First-principles data

Task: estimate the r²SCAN+rVV10 result for Ba4Sr12LaAsS16 (I4/mmm, no. 139) (NSP calculation).
Answer: density ρ 3.95 g/cm³ and cohesive energy 5.02 eV atom⁻¹